DFT results

## rhombohedral Cu3TeS3Cl [R3m]
r2SCAN results
unit cell volume (hexagonal axes, 24 atoms): 480.2 Å³